Calculated properties

At the optPBE-vdW level, rhombohedral Hf3Zr3PtNi (space group No. 146) shows a volume of the conventional unit cell (hexagonal axes, Z = 3) of 475.6 Å³.
At the GGA-PBEsol level, CdZnSSe (space group P3m1) shows a volume of the conventional unit cell (4 atoms) of 94.12 Å³ and a volume per atom of 23.53 Å³.
At the r2SCAN+rVV10 level, tetragonal TlBi (space group No. 123) shows a volume of the conventional unit cell (2 atoms) of 61.84 Å³.
According to GGA-PBEsol, tetragonal lanthanum tantalate (space group No. 119) has a volume of the conventional unit cell (12 atoms) of 192.0 Å³.
At the HISS level, tetragonal Ti4AgAl3 (space group No. 139) shows a volume of the conventional unit cell of 258.5 Å³, a number of formula units Z of 2 and a volume per atom of 16.16 Å³.
According to r²SCAN, Hf2CSe (space group P63/mmc) has a volume of the conventional unit cell of 126.9 Å³, a number of formula units Z of 2 and a volume per atom of 15.86 Å³.
At the r²SCAN level, monoclinic antimony pentoxide (space group No. 15) shows a volume of the conventional unit cell of 324.0 Å³, a number of formula units Z of 4 and a volume per atom of 11.57 Å³.
According to r2SCANh, Sr16Ge7WO32 (space group P1) has a volume of the conventional unit cell (56 atoms) of 841.7 Å³.
At the r²SCAN level, fluorite-type mercuric fluoride shows a volume of the conventional unit cell of 172.1 Å³, a number of formula units Z of 4 and a volume per atom of 14.34 Å³.
At the GGA-PBEsol level, trigonal Hg3Zn3TeSe5 (space group No. 157) shows a volume of the conventional unit cell of 317.6 Å³ and a number of atoms in the cell of 12.
According to r²SCAN, tetragonal Fe2Co (space group No. 123) has a volume of the conventional unit cell of 68.88 Å³, a number of atoms in the cell of 6 and a volume per atom of 11.48 Å³.
At the GGA-PBE level, orthorhombic Sr5Rh10Ni4B10 (space group No. 69) shows a volume of the conventional unit cell (Z = 4) of 1569 Å³ and a volume per atom of 13.53 Å³.
At the N12 level, cubic Zr3AlC (space group No. 221) shows a volume of the conventional unit cell of 89.57 Å³, a number of formula units Z of 1 and a volume per atom of 17.91 Å³.
At the r²SCAN level, tetragonal Pb2STe (space group No. 122) shows a volume of the conventional unit cell of 663.6 Å³ and a number of atoms in the cell of 16.
At the r2SCAN+rVV10 level, trigonal Nb2Pt2Se5Te3 (space group No. 156) shows a volume of the conventional unit cell of 288.2 Å³, a number of atoms in the cell of 12 and a volume per atom of 24.02 Å³.
At the PET-MAD-S 1.6 (machine-learned potential) level, P2O3 (space group P42/mcm) shows a volume of the conventional unit cell (10 atoms) of 108.0 Å³ and a volume per atom of 10.80 Å³.